Calculated properties

Crystal; Space group; Functional; Result
Mg11Ni2Mn7Ge10O40; R-3m; r2SCAN+U; "mass density 4.86 g cm⁻³; energy relative to the most stable decomposition products 7 meV atom⁻¹"
CuNiCoSnS4; I-4; r2SCAN+rVV10; "mass density 4.71 g cm⁻³; energy relative to the most stable decomposition products 78 meV atom⁻¹; crystal binding energy relative to isolated atoms 4.15 eV atom⁻¹"
HgIn2Se2S2; No. 216; r2SCAN+rVV10; "mass density 6.24 g cm⁻³; energy relative to the most stable decomposition products 17 meV atom⁻¹; crystal binding energy relative to isolated atoms 3.11 eV atom⁻¹"
ZnNiP2S6; P2/m; r2SCAN+rVV10; "mass density 3.28 g cm⁻³; energy relative to the most stable decomposition products 4 meV atom⁻¹; crystal binding energy relative to isolated atoms 3.69 eV atom⁻¹"